Computed values

Pt5Co3 [No. 123] | DFT-r2SCAN | permittivity at 633 nm (ε1): -15 | permittivity at 633 nm (ε2): 25
Sn3AgCa [No. 8] | DFT-r2SCAN | permittivity at 633 nm (ε1): 0.00 | permittivity at 633 nm (ε2): 22
Mg4Pd7Ga6 [Im-3m] | DFT-r2SCAN | permittivity at 633 nm (ε1): -15 | permittivity at 633 nm (ε2): 16
Cu3ZnGa [Cmcm] | DFT-r2SCAN | permittivity at 633 nm (ε1): -15 | permittivity at 633 nm (ε2): 7.3
HfRh5Si [P4/mmm] | DFT-r2SCAN | permittivity at 633 nm (ε1): -1.9 | permittivity at 633 nm (ε2): 19
Rh2Zr3Si4 [No. 12] | DFT-r2SCAN | permittivity at 633 nm (ε1): 0.44 | permittivity at 633 nm (ε2): 22
Pd5Mg3 [No. 55] | DFT-r2SCAN | permittivity at 633 nm (ε1): -8.0 | permittivity at 633 nm (ε2): 16
W4LaO12 [No. 229] | r2SCAN+U | permittivity at 633 nm (ε1): -1.8 | permittivity at 633 nm (ε2): 0.41